Simulation summary

formula & space group & system & functional & remark & formation energy [eV/atom] \\
\hline
RbCu2Zn2As3 & P-4m2 & - & PET-OMat-S (machine-learned potential) & - & -0.17 \\
Li2NpPuF8 & I-4 & - & r2SCAN & - & -3.81 \\
K2SrUSe4 & P2/m & - & r2SCAN+rVV10 & - & -1.79 \\
Mn2Fe3Al3 & Immm & - & r2SCAN & - & -0.19 \\
Ag7Zn2Al2 & Imm2 & - & r2SCAN & - & -0.01 \\
Mn2AlB2 MAB phase & Cmmm & - & WC & doubtful: it includes the strain energy of another functional's geometry & -0.49 \\
AlTaW4 & Cmmm & - & PBEsol & - & 0.02 \\
Mn3Co4Si & I4/mmm & - & r2SCAN+rVV10 & - & -0.35 \\
HfZrIr2 & Cmcm & - & r2SCAN & - & -1.04 \\
Sc3Ru2Cu & P4/mmm & - & r2SCAN & - & -0.53 \\
SrAu4In2 & I4/mmm & - & PET-MAD-S 1.6 (machine-learned potential) & - & -0.48 \\
PbSe0.756S0.244 & Fm-3m & random alloy & r2SCAN+rVV10 & - & -0.67 \\
Tm2CdGe2 & P4/mbm & - & r2SCAN & - & -0.78 \\
NbAuZnGa & Pmmm & - & r2SCAN & - & -0.27 \\
MgAg3Zn8 & P3m1 & - & r2SCAN & - & -0.07 \\
MnCoAl12 & Amm2 & - & r2SCAN & - & -0.15 \\
HfTiPd2Cu2In2 & P-4m2 & - & r2SCAN & - & -0.44 \\
Ag2Al2STe3 & P1 & P1 ordered phase, 42% dissimilar pairs & PBEsol & - & -0.38 \\
Ga3AlO6 & C2/m & - & r2SCAN & - & -2.39 \\
Sr3MnN3 & P63/m & - & r2SCAN & - & -0.88 \\
Hf0.75Cr0.25O2 & P21/c & random alloy & r2SCAN & - & -3.30 \\
CsBe2UCl8 & R-3 & - & r2SCAN+U & - & -1.96 \\
Mo6MgCd & Pm-3 & 1 + 1 superlattice & LDA & doubtful: it includes the strain energy of another functional's geometry & 0.32 \\
LaMgSn & P4/nmm & - & r2SCAN & - & -0.69 \\
Li4HgSb2 & R-3m & - & r2SCAN+rVV10 & - & -0.49 \\
Ir5Bi & P-1 & - & r2SCAN & - & 0.04 \\
Ba2NiN2 & I4/mmm & - & r2SCAN & - & -0.63 \\
W4C3 & Cmmm & - & HSE06 & doubtful: it includes the strain energy of another functional's geometry & 0.09 \\
SrCoF6 & C2/m & - & r2SCAN+U & - & -2.76 \\
Mg3In2S6 & P3m1 & - & r2SCAN+rVV10 & - & -1.18 \\
Cd9Te7Se2 & F222 & - & r2SCAN+rVV10 & - & -0.56 \\
InSb2Se & - & two-dimensional crystal & PET-MAD-S 1.6 (machine-learned potential) & doubtful: it includes the strain energy of another functional's geometry & -0.21 \\